Simulation summary

r2SCAN+rVV10 gives TaO2(CNO) (space group C2/m) a unit cell volume (Z = 4) of 349.2 Å³.
DFT-HSE06 predicts that TaTiSi (space group I4/mmm) has a volume of the unit cell (12 atoms) of 185.9 Å³ and a volume per atom of 15.49 Å³.
optB86b-vdW predicts that CdI2-type MgI2 has a unit cell volume of 102.6 Å³ and a number of formula units Z of 1.
DFT-r2SCAN predicts that LiNi2Sn2 (space group P-3m1) has a cell volume V of 81.80 Å³, a number of formula units Z of 1 and a volume per atom of 16.36 Å³.
GAM predicts that SnSi2C3 (space group Imm2) has a unit cell volume of 144.3 Å³ and a number of atoms in the cell of 12.
DFT-r2SCAN predicts that TiTaV3Al2C3 (space group R3m) has a unit cell volume (hexagonal axes, 30 atoms) of 362.1 Å³.
DFT-PBE predicts that Nb2WCN2 (space group P3m1) has a volume of the unit cell of 65.04 Å³ and a number of formula units Z of 1.
DFT-PBE gives ZnPb4SSe4 (space group I4mm) a conventional cell volume of 560.8 Å³ and a number of formula units Z of 2.
DFT-PBEsol predicts that ScAlN2 (space group Pmmn) has a volume of the unit cell of 78.53 Å³, a number of formula units Z of 2 and a volume per atom of 9.816 Å³.
DFT-HSE06 gives SiC3N4 (space group Pm) a unit-cell volume of 58.94 Å³ and a number of atoms in the cell of 8.
RPBE predicts that CoNiCuIn (space group F-43m) has a unit-cell volume (16 atoms) of 225.7 Å³.
r2SCAN+U predicts that CsMoF3 (space group P4/mmm) has a unit cell volume (Z = 1) of 96.00 Å³.
vdW-DF3-opt1 predicts that MgCd2Zn3O6 (space group R3) has a cell volume (hexagonal axes, Z = 3) of 471.2 Å³ and a volume per atom of 13.09 Å³.
DFT-PBEsol predicts that marcasite-type OsAs2 has a cell volume (Z = 2) of 101.2 Å³.
rSCAN predicts that galena (PbS) (space group Fm-3m) has a conventional cell volume of 212.3 Å³, a number of atoms in the cell of 8 and a volume per atom of 26.54 Å³.
DFT-PBEsol gives Mn3RhN (space group Pm-3m) (remark: doubtful: a missing or small moment may come from starting with too little spin, or none) a unit cell volume (5 atoms) of 51.54 Å³.
r2SCAN+rVV10 predicts that Na2CaThSe4 (space group P2/m) has a cell volume V (Z = 1) of 212.6 Å³.
DFT-PBEsol gives TiGeO4 (space group Cmmm) a cell volume of 119.1 Å³ and a number of atoms in the cell of 12.
PET-OMAD-S (machine-learned potential) predicts that TiS (space group P-6m2) has a cell volume V (Z = 1) of 28.60 Å³ and a volume per atom of 14.30 Å³.
DFT-r2SCAN gives VMnFeIn (space group F-43m) (remark: doubtful) a volume of the conventional unit cell of 246.3 Å³ and a number of formula units Z of 4.
PBE+D3(BJ) gives Bi8Se3Te (space group P3m1) a volume of the unit cell of 371.6 Å³, a number of formula units Z of 1 and a volume per atom of 30.97 Å³.
CHGNet 0.3.0 (machine-learned potential) predicts that Al2BN3 (space group P3m1) has a cell volume (12 atoms) of 108.3 Å³.
DFT-r2SCAN predicts that ilmenite ZnSnO3 has a conventional cell volume (hexagonal axes) of 342.0 Å³ and a number of atoms in the cell of 30.
DFT-r2SCAN gives Mg3CdHf4Pt6 (space group Pm) a unit-cell volume of 261.6 Å³ and a number of formula units Z of 1.
DFT-PBEsol predicts that SrSc2ZrO6 (space group R32) has a conventional cell volume (hexagonal axes, 30 atoms) of 376.1 Å³ and a volume per atom of 12.54 Å³.
MACE-MPA-0 (machine-learned potential) gives zb-MnAs a cell volume of 187.2 Å³, a number of atoms in the cell of 8 and a volume per atom of 23.40 Å³.
DFT-r2SCAN gives Cs3TlGa2O6 (space group C2/m) a volume of the unit cell of 381.9 Å³ and a number of formula units Z of 2.
DFT-r2SCAN predicts that CaFe2O4-type MgAl2O4 has a unit cell volume (Z = 4) of 239.4 Å³.
DFT (LDA) predicts that La2ScAlO6 (space group P4/mmm) has a cell volume V (10 atoms) of 116.2 Å³.
r2SCAN+rVV10 gives Bi2ZnZrO6 (space group P21) a volume of the conventional unit cell (20 atoms) of 273.8 Å³.
r2SCAN+rVV10 predicts that NaBa2Ta3O9 (space group P-3m1) has a cell volume V of 197.4 Å³, a number of atoms in the cell of 15 and a volume per atom of 13.16 Å³.
DFT-PBEsol predicts that Zr3PdNi3Bi4 (space group Pm) has a cell volume V (11 atoms) of 222.6 Å³.